Simulation summary

compound & space group & functional & result \\
\hline
Rb$_2$PuSnSe$_4$ & P2/m, #10 & r²SCAN+rVV10 & band centre from the valence band top (filled shells, Sn 5s) -5.38 eV; electrons per atom (filled shells, Sn 5p) 1.7; electrons per atom (filled shells, Se 4p) 4.7; band centre from the valence band top (filled shells, Se 4p) -2.27 eV \\
La$_2$IBr$_5$ & Pm, #6 & r²SCAN+rVV10 & band centre from the valence band top (filled shells, Br 4p) -1.89 eV \\